| compound | space group | functional | volume of the unit cell (hexagonal axes) [Å³] | number of formula units Z |
|---|---|---|---|---|
| InAl4Sb5 | R3m | PET-OMat-S (machine-learned potential) | 942.3 | 3 |